Computed values

compound & space group & case & theory & remark & result \\
\hline
Cu2SnGeP4 & I-4 & - & r2SCAN & - & average DOS within approximately ±0.2 eV of the Fermi level 0.484 states/eV per atom \\
Ni(C2H8N2)(C2O4) & C2/m & - & r²SCAN+rVV10 & - & electron effective mass m* 1.90 m₀ \\
Ca-Au-In compound Ca4AuIn & P21/m & - & r2SCAN & - & ε_2^inter(3 eV) 4.0; ε_2^inter(5 eV) 4.4 \\
MgSc2SiO6 & R-3 & - & SCAN+rVV10 & - & electron effective mass m* 1.84 m₀ \\
NbPt8Ga2 & C2/m & - & r2SCAN & - & abs. cross section per particle volume (small sphere in water, 400–700 nm) 9.9 μm²/μm³; abs. cross section per particle volume (small sphere in water, 700–1350 nm) 3.8 μm²/μm³ \\
Hf4Ni4TlInSb2 & I-4 & on the lattice of Hf4Pt4TlInSb2 & r2SCAN & - & directionally averaged hole effective mass (harmonic mean) 0.486 m₀ \\
calcium tin sulfide CaSnS3 & R-3 & - & r2SCAN & - & average energy of the polar longitudinal-optic modes 38 meV \\
AgInSiS4 & I-4 & - & HSE06 & - & calculated minimum direct band gap 3.29 eV; calculated density 3.68 g cm⁻³; signed distance to the hull of all other phases (positive above) 4 meV/atom \\
Mg2Cd3TeS4 & I-4m2 & N_{Te} center, in the growth that favours it most & r²SCAN+rVV10 with HSE06 band edges & further charges may be stable & E_form (E_F at midgap) 2.34 eV \\
K4SnO4 & P-1 & O vacancy, site 2i at 0.03 0.8 0.88 & r²SCAN with HSE06 band edges & further charges may be stable & ZPL energy for hole capture by the 0 charge state 2.16 eV; relaxation energy for hole capture in charge state 0 0.81 eV; mean phonon energy E_ph for capture of a hole by the 0 charge state 47 meV; lower-bound Huang-Rhys factor for capture of a hole by the defect with charge 0 17.4; classical hole capture barrier from the configuration coordinate diagram (initial charge 0) 0.56 eV; luminescence band maximum for radiative capture of a hole by the defect with charge 0 1.35 eV \\
ScZrFeGe2 & C2/m & - & LDA & doubtful: it includes the strain energy of another functional's geometry & formation energy from the elements -0.79 eV per atom \\
magnesium manganese oxide MgMn5O8 & I-4m2 & - & r²SCAN+U & - & avg. on-site spring constant k of Mg 176 N/m; avg. on-site spring constant k of Mn 294 N/m; avg. on-site spring constant k of O 205 N/m \\
NaCdGaF6 & P-31c & - & r2SCAN & - & formation energy from the elements -2.81 eV per atom \\
cesium iridium tantalum oxide CsIrTaO6 & Imma & - & r²SCAN shifted to the HSE06 gap & - & calculated onset–gap separation (E_onset − E_gap) 0.09 eV; E_onset (direct absorption, α = 10/μm) 1.91 eV; direct optical absorption coefficient α at λ = 589 nm 11 per μm; η_max of an ideal 0.5 μm thick solar cell (direct transitions only) 29.5 % \\
Gd3AgSiS7 & P63 & - & r2SCAN & - & width of the fully spin-polarized energy window below the VBM 0.04 eV; onset of opposite-spin states above the bottom of the conduction band 0.07 eV \\
chalcopyrite NaPN2 & I-42d & at 600 K & r2SCAN & - & lattice heat conductivity 8.6 W m-1 K-1; lattice thermal conductivity κ_pure of isotopically pure material 8.6 W m-1 K-1; lattice thermal conductivity of a polycrystal with 100 nm grains 6.2 W m-1 K-1; lattice heat diffusivity 2.6 mm²/s; C_V per unit volume 3.31 MJ/(m³ K); mode-heat-capacity-weighted average anharmonic linewidth as a percentage of frequency 2.7 \\